OFR2 gives neutral Li at an interstitial site in Rb2TcF6 (P-3m1) (27-atom supercell, referenced to the pure elements) (remark: doubtful: it includes the strain energy of another functional's geometry) a defect formation energy of -2.11 eV.
PET-OMat-S (machine-learned potential) gives neutral Sr on the Na site (site 1 of 2) in Na2SrSnCl6 (R3) (30-atom supercell, referenced to the pure elements) a defect formation energy of -0.69 eV.
r2SCAN predicts that a neutral O vacancy (5-fold site) in NaBa2Ta3O9 (P-3m1) (30-atom cell, from the pure elements) has a defect formation energy of 7.07 eV.
PBEsol gives a neutral Ga-site vacancy in In2GaPAs2 (P1) (36-atom supercell, referenced to the pure elements) a defect formation energy of 3.44 eV.
HSE06 predicts that a neutral O-site vacancy (site 2 of 4) in ordered Hf0.5Ti0.5GeO4 (Imm2) (24-atom supercell, referenced to the pure elements) (remark: doubtful: it includes the strain energy of another functional's geometry) has a defect formation energy of 4.51 eV.
r2SCAN predicts that a neutral Ag vacancy in AgMg2GaS4 (I-42m) (Ag-rich) has a defect formation energy of 1.66 eV.
r²SCAN+rVV10 gives a neutral Pd-site vacancy in Cs2Pd3Se4 (Fmmm) (in the palladium-rich limit) a defect formation energy of 2.20 eV.
vdW-DF-cx gives neutral Y on the Al site in Y3PdNiCuAl3 (P3) (27-atom supercell, referenced to the pure elements) (remark: doubtful: it includes the strain energy of another functional's geometry) a defect formation energy of 1.20 eV.
r²SCAN+rVV10 gives a neutral In-site vacancy in YInS2 (R-3m) (in the indium-rich limit) a defect formation energy of 0.28 eV.
PET-OMAD-S (machine-learned potential) predicts that a neutral Sn-site vacancy (site 3 of 3) in Pb4Sn3S4Se3 (Cm) (42-atom supercell, referenced to the pure elements) has a defect formation energy of 0.78 eV.
r2SCAN predicts that a neutral N vacancy in InGa7N8 (Cm) (site 4b at 0.02 0.26 0.18, N-rich) has a defect formation energy of 2.63 eV.
r²SCAN+D3(BJ)-ATM predicts that a neutral Zn-site vacancy in a sheet of zinc dibromide (36-atom cell, Zn-rich growth conditions) (remark: doubtful: it includes the strain energy of another functional's geometry) has a defect formation energy of 4.62 eV.
PBEsol predicts that a neutral Cd-site vacancy (site 1 of 2) in ordered Cd0.75Zn0.25S0.5Se0.5 (Cmm2) (32-atom supercell, referenced to the pure elements) has a defect formation energy of 3.47 eV.
r²SCAN+rVV10 gives a neutral Bi-site vacancy in La4YAu2Bi (C2/m) (in the bismuth-rich limit) a defect formation energy of 3.27 eV.
r2SCAN predicts that a neutral S-site vacancy in Ag2HgGeS4 (Pc) (Wyckoff position 2a at (0.83, 0.33, 0.73), S-rich limit) has a defect formation energy of 1.51 eV.
HSE06 gives a neutral Pd interstitial in PdAu7 (Fm-3m) (32-atom cell, Pd-rich) (remark: doubtful: it includes the strain energy of another functional's geometry) a defect formation energy of 3.89 eV.
PBEsol predicts that a neutral Pd-site vacancy in RbPdCuF5 (Imma) (32-atom supercell, referenced to the pure elements) has a defect formation energy of 1.32 eV.
r2SCAN predicts that a neutral O-site vacancy in silicon diphosphate (P63/m) (under oxygen-rich conditions, on the 2c site at fractional coordinates 1/3, 2/3, 0.25) has a defect formation energy of 4.75 eV.
r2SCAN gives a neutral Sc-on-Fe antisite in ScMnFe4 (F-43m) (24-atom cell, from the pure elements) a defect formation energy of 0.70 eV.
r2SCAN predicts that a neutral Ti-site vacancy in Mg2TiIr5B2 (P4/mbm) (in the titanium-rich limit) has a defect formation energy of 4.21 eV.
BEEF-vdW gives a neutral Ir vacancy in Ti2FeIr (Fm-3m) (32-atom cell, from the pure elements) (remark: doubtful: it includes the strain energy of another functional's geometry) a defect formation energy of 2.80 eV.
r2SCAN gives a neutral B-site vacancy (6-fold site) in IrB3 (P63/mmc) (32-atom cell, Ir-rich growth conditions) a defect formation energy of 0.57 eV.
r2SCAN gives a neutral Ni-site vacancy in HfNi6Si4 (R-3m) (in the nickel-rich limit) a defect formation energy of 1.29 eV.
r2SCAN gives a neutral C vacancy (site 3 of 3) in Ti3Mo2Al2C3 (R3m) (40-atom cell, from the pure elements) a defect formation energy of 2.44 eV.
MACE-MPA-0 (machine-learned potential) gives a neutral Cr-site vacancy in Hf2WCr3 (R-3m) (24-atom supercell, referenced to the pure elements) a defect formation energy of 2.65 eV.
HSE06 gives a neutral Mg-on-Sn antisite in Mg7InSn2 (I4/mmm) (30-atom cell, from the pure elements) (remark: doubtful: it includes the strain energy of another functional's geometry) a defect formation energy of 1.69 eV.
HSE06 predicts that a neutral Te-site vacancy (site 3 of 6) in TiMo3Se2Te6 (P3m1) (36-atom supercell, referenced to the pure elements) (remark: doubtful: it includes the strain energy of another functional's geometry) has a defect formation energy of 2.93 eV.
r2SCAN gives a neutral Y-site vacancy in Y8Co5 (P21/c) (Wyckoff position 4e at (0.48, 0.68, 0.82), Y-rich limit) a defect formation energy of 1.72 eV.
LDA predicts that a neutral K-site vacancy (19-fold site) in KGa3 (F222) (24-atom cell, K-rich growth conditions) has a defect formation energy of 1.10 eV.
rMS-RPBEl predicts that a neutral O-site vacancy (site 2 of 2) in IrAl2O6 (P42/mnm) (36-atom supercell, referenced to the pure elements) (remark: doubtful: it includes the strain energy of another functional's geometry) has a defect formation energy of 2.12 eV.
r²SCAN+U gives a neutral O-site vacancy in BaNi4O8 (R-3m) (Wyckoff position 6c at (0, 0, 0.22), O-rich limit) (remark: Another defect let the crystal relax to a form that is 5 meV per atom lower, so the crystal is unstable at 0 K, and these numbers are for the undistorted form) a defect formation energy of 1.09 eV.
r2SCAN predicts that neutral H at an interstitial site in MgZn2O3 (I-4m2) (30-atom supercell, referenced to the pure elements) has a defect formation energy of 1.77 eV.